DFT results

At the r2SCAN+SOC level, Cs2Hg6S7 (space group P42nm, No. 102) shows a VB spin splitting of 4 meV and a conduction-band spin splitting Δc of 0.00 meV.
At the r2SCAN+SOC level, type-II clathrate Ge (space group Fd-3m) shows a VB spin splitting of 0.00 meV, a k-linear spin-splitting coefficient of the valence band of 0.00 eV Å, a conduction-band spin splitting Δc of 0.00 meV and a CB spin-splitting coefficient α of 0.00 eV Å.
According to r2SCAN+SOC, Pb3TeO4I2 (space group Amm2, No. 38) has a VB spin splitting of 3 meV, a conduction-band spin splitting Δc of 150 meV and a CB spin-splitting coefficient α of 1.4 eV Å.
According to r2SCAN+SOC, Th3MoN6 (space group Cmc21) has a VB spin splitting of 36 meV and a conduction-band spin splitting Δc of 0.00 meV.